Simulation summary

r²SCAN+rVV10 gives RbZnRuBr6 [P312] an effective density of states at the valence band edge at 300 K of 3.1e+20 cm^-3, an energy offset ΔE to the next same-spin valence band of 0.04 eV and a ΔE to VB top of opposite spin of 0.26 eV.
r²SCAN+U gives Li3MnV(P2O7)2 [P1] an effective density of states at the valence band edge at 300 K of 3e+20 cm^-3, an energy offset ΔE to the next same-spin valence band of 0.10 eV and a ΔE to VB top of opposite spin of 1.59 eV.
r²SCAN+U gives CeInSn2Br8 [P2/m] an effective density of states at the valence band edge at 300 K of 3.9e+19 cm^-3, an energy offset ΔE to the next same-spin valence band of 0.33 eV and a ΔE to VB top of opposite spin of 0.00 eV.
r2SCAN predicts that NaGdAs2O7 [C2] has an effective density of states at the valence band edge at 300 K of 2e+20 cm^-3, an energy offset ΔE to the next same-spin valence band of 0.04 eV and a ΔE to VB top of opposite spin of 0.10 eV.
r2SCAN predicts that Sr3Pm2PuN6 [C2/m] has an effective density of states at the valence band edge at 300 K of 2.2e+19 cm^-3, an energy offset ΔE to the next same-spin valence band of 0.74 eV and a ΔE to VB top of opposite spin of 0.91 eV.
r²SCAN+U+rVV10 gives Cs2MnAuBr6 [I4/mmm] an effective density of states at the valence band edge at 300 K of 6.2e+19 cm^-3, an energy offset ΔE to the next same-spin valence band of 0.75 eV and a ΔE to VB top of opposite spin of 0.02 eV.
r²SCAN+U gives CoRhF6 [C2] an effective density of states at the valence band edge at 300 K of 6.6e+20 cm^-3, an energy offset ΔE to the next same-spin valence band of 0.03 eV and a ΔE to VB top of opposite spin of 0.25 eV.
r²SCAN+rVV10 predicts that CsNpBr6 [C2/c] has an effective density of states at the valence band edge at 300 K of 2.5e+20 cm^-3, an energy offset ΔE to the next same-spin valence band of 0.00 eV and a ΔE to VB top of opposite spin of 0.47 eV.
r²SCAN+U gives PbMgCoF6 [P-31c] an effective density of states at the valence band edge at 300 K of 1.9e+20 cm^-3, an energy offset ΔE to the next same-spin valence band of 0.05 eV and a ΔE to VB top of opposite spin of 0.54 eV.
r²SCAN+U predicts that Cs2MnO4 [Pnma] has an effective density of states at the valence band edge at 300 K of 5.3e+20 cm^-3, an energy offset ΔE to the next same-spin valence band of 0.00 eV and a ΔE to VB top of opposite spin of 1.59 eV.
r²SCAN+rVV10 predicts that Ba2UNpS6 [P21/c] has an effective density of states at the valence band edge at 300 K of 7.7e+19 cm^-3, an energy offset ΔE to the next same-spin valence band of 0.00 eV and a ΔE to VB top of opposite spin of 1.51 eV.
r2SCAN gives CrThSe3 [Pnma] an effective density of states at the valence band edge at 300 K of 1.3e+20 cm^-3, an energy offset ΔE to the next same-spin valence band of 0.00 eV and a ΔE to VB top of opposite spin of 0.81 eV.
r²SCAN+U predicts that Li3Fe3O8 [C2/m] has an effective density of states at the valence band edge at 300 K of 4.1e+19 cm^-3, an energy offset ΔE to the next same-spin valence band of 0.20 eV and a ΔE to VB top of opposite spin of 0.57 eV.
r²SCAN+U gives Cs2RbMo3F12 [R-3m] an effective density of states at the valence band edge at 300 K of 4.4e+20 cm^-3, an energy offset ΔE to the next same-spin valence band of 0.18 eV and a ΔE to VB top of opposite spin of 0.26 eV.
r²SCAN+U gives Mg6VO8 [Fm-3m] an effective density of states at the valence band edge at 300 K of 1.4e+20 cm^-3, an energy offset ΔE to the next same-spin valence band of 1.88 eV and a ΔE to VB top of opposite spin of 1.80 eV.
r²SCAN+rVV10 gives RbAmGeS4 [P21] an effective density of states at the valence band edge at 300 K of 3.6e+20 cm^-3, an energy offset ΔE to the next same-spin valence band of 0.02 eV and a ΔE to VB top of opposite spin of 0.60 eV.